Simulation summary

r²SCAN+rVV10 run on BeBr2·H2O (No. 36) finished: electron mass (along c) = 0.31 m_e, electron mass (along b) = 0.39 m_e, electron mass (along a) = 0.57 m_e
r²SCAN+U run on V2(PO4)3 (P21/c) finished: electron mass (along b) = 13 m_e, electron mass (at 10° from a) = 16 m_e, electron mass (at 10° from the normal to the ab plane) = 18 m_e
r²SCAN+rVV10 run on Rb3As2Cl9 (P-3m1) finished: electron mass (in the ab plane) = 0.55 m_e, electron mass (along c) = 0.51 m_e
r²SCAN+rVV10 run on VFr2SeS2 (No. 12) finished: electron mass (at 8° from the normal to the ab plane) = 3.5 m_e, electron mass (at 8° from a) = 7.0 m_e, electron mass (along b) = 14 m_e
r²SCAN run on PdAgSbO4 (No. 74) finished: electron mass (along b) = 0.28 m_e, electron mass (along a) = 0.43 m_e, electron mass (along c) = 0.53 m_e
r²SCAN run on SnAuYS3 (No. 63) finished: electron mass (along a) = 0.41 m_e, electron mass (along c) = 0.45 m_e, electron mass (along b) = 0.49 m_e
r²SCAN run on MgCuAs2O7 (No. 14) finished: electron mass (along b) = 7.4 m_e, electron mass (at 9° from [10−1]) = 37 m_e
r²SCAN+U run on VSnO4 (No. 109) finished: electron mass (in the ab plane) = 4.0 m_e, electron mass (along c) = 7.0 m_e